{"compound": "In5Ga3Te2Se4S2", "space_group": "Pm", "method": "r²SCAN+D3(BJ)", "conventional cell volume [Å³]": 454.3, "number of atoms in the cell": 16, "volume per atom [Å³]": 28.39}
{"compound": "PbNb6S8", "space_group": "P-3, #147", "method": "DFT-r2SCAN", "conventional cell volume (Z = 1) [Å³]": 274.1, "volume per atom [Å³]": 18.27}
{"compound": "V5Ge", "space_group": "Cmmm, #65", "method": "r²SCAN+D3(BJ)-ATM+SOC", "conventional cell volume (Z = 2) [Å³]": 158.2, "volume per atom [Å³]": 13.18}
{"compound": "Mn3Be", "space_group": "Pm-3n, #223", "method": "DFT-PBE", "conventional cell volume (Z = 2) [Å³]": 79.44, "volume per atom [Å³]": 9.930}
{"compound": "Sr2CuSeO6", "space_group": "C2/m, #12", "method": "DFT-HSE06", "conventional cell volume (20 atoms) [Å³]": 232.4}
{"compound": "Rb2CuVSe4", "space_group": "Fddd, #70", "method": "DFT-PBE", "conventional cell volume (64 atoms) [Å³]": 1984}
{"compound": "La2Ir2AlGa2", "space_group": "Cm, #8", "method": "optB88-vdW", "conventional cell volume (Z = 2) [Å³]": 297.8}
{"compound": "ScTiRuFe", "space_group": "F-43m, #216", "method": "DFT-PBEsol", "conventional cell volume [Å³]": 227.0, "number of atoms in the cell": 16}
{"compound": "FrRbK2BrCl3", "space_group": "Pm", "method": "DFT-HSE06", "conventional cell volume [Å³]": 303.7, "number of formula units Z": 1}
{"compound": "Ge5Si2C", "space_group": "Cmm2, #35", "method": "rSCAN", "conventional cell volume [Å³]": 303.3, "number of formula units Z": 2}
{"compound": "Y4MgZnSe8", "space_group": "F-43m", "method": "DFT-PBE", "conventional cell volume [Å³]": 1563, "number of atoms in the cell": 56}
{"compound": "fluorite CaF2", "method": "DFT-PBE", "conventional cell volume (Z = 4) [Å³]": 167.8}
{"compound": "MgGa2Se2Te2", "space_group": "C2, #5", "method": "DFT-r2SCAN", "conventional cell volume (14 atoms) [Å³]": 407.6}
{"compound": "Fe2Tl", "space_group": "Cmmm, #65", "method": "DFT-PBEsol", "remark": "not the ground state", "conventional cell volume (Z = 2) [Å³]": 88.78}
{"compound": "InGa4P5", "space_group": "I-4m2", "method": "DFT-r2SCAN", "conventional cell volume (20 atoms) [Å³]": 425.7, "volume per atom [Å³]": 21.29}
{"compound": "C14 WBe2", "space_group": "P63/mmc", "method": "DFT-r2SCAN", "conventional cell volume [Å³]": 124.7, "number of formula units Z": 4}
{"compound": "Mg2Ni2Sn", "space_group": "P4/mbm", "method": "DFT-PBE", "conventional cell volume [Å³]": 169.4, "number of formula units Z": 2, "volume per atom [Å³]": 16.94}
{"compound": "Sr2SnTe3", "space_group": "I4/mmm, #139", "method": "r²SCAN+rVV10", "conventional cell volume (12 atoms) [Å³]": 425.6}
{"compound": "Lu2Te3", "space_group": "R-3c, #167", "method": "TPSS", "remark": "doubtful: the result may have an error that comes from the set-up or the analysis", "conventional cell volume (hexagonal axes) [Å³]": 922.6, "number of formula units Z": 6}
{"compound": "antiperovskite Sr3SnO", "space_group": "Pm-3m, #221", "method": "MACE-MPA-0 (machine-learned potential)", "conventional cell volume (Z = 1) [Å³]": 137.4}
{"compound": "NbO2F", "space_group": "Cc, #9", "method": "DFT-r2SCAN", "conventional cell volume [Å³]": 236.8, "number of atoms in the cell": 16, "volume per atom [Å³]": 14.80}
{"compound": "Li3As11", "space_group": "Cm, #8", "method": "DFT-r2SCAN", "conventional cell volume (28 atoms) [Å³]": 696.6}
{"compound": "B2 PdLi", "method": "BEEF-vdW", "conventional cell volume (Z = 1) [Å³]": 27.48}
{"compound": "K2HgZn2SiTe6", "space_group": "C2/c", "method": "DFT-r2SCAN", "conventional cell volume [Å³]": 3309, "number of atoms in the cell": 96}
{"compound": "AgZnInTe3", "space_group": "I-42d, #122", "method": "r²SCAN+rVV10", "conventional cell volume (48 atoms) [Å³]": 1515}
{"compound": "YAgAl", "space_group": "C2/m", "method": "DFT-PBEsol", "conventional cell volume [Å³]": 251.0, "number of atoms in the cell": 12}
{"compound": "AlSb", "space_group": "P42/mnm, #136", "method": "PET-MAD-S 1.6 (machine-learned potential)", "conventional cell volume (8 atoms) [Å³]": 247.4}
{"compound": "ZrCl2", "space_group": "P63/mmc, #194", "method": "HSE06+D3", "conventional cell volume (6 atoms) [Å³]": 122.2, "volume per atom [Å³]": 20.36}
{"compound": "L11 PdAg", "space_group": "R-3m", "method": "DFT-PBEsol", "conventional cell volume (hexagonal axes) [Å³]": 92.83, "number of formula units Z": 3}
{"compound": "LiSi2BO6", "space_group": "P1, #1", "method": "DFT-r2SCAN", "conventional cell volume (20 atoms) [Å³]": 211.6, "volume per atom [Å³]": 10.58}
{"compound": "Y6Hg2AlIn3", "space_group": "I4mm", "method": "DFT-r2SCAN", "conventional cell volume [Å³]": 616.9, "number of formula units Z": 2}
{"compound": "Cs3TeO4H", "space_group": "P-43m, #215", "method": "B1WC", "conventional cell volume (Z = 1) [Å³]": 237.0, "volume per atom [Å³]": 26.34}